When GeO₈Si₃ (No. 143) is calculated with AM05, the conventional cell volume (12 atoms) is 189.5 Å³ and the volume per atom is 15.79 Å³.

We ran DFT-r2SCAN on AlOZr₃ (No. 221) and found that its volume of the unit cell (Z = 1) is 87.35 Å³.

When PdTa₆V₂ (No. 71) is calculated with SevenNet-0 (machine-learned potential) (remark: doubtful: it relaxed to a cell whose proportions differ from the given one's by over 8%), the unit-cell volume (Z = 2) is 307.5 Å³.

When O₆RuSb₂Ti (No. 12) is calculated with DFT-r2SCAN, the unit cell volume (20 atoms) is 256.6 Å³.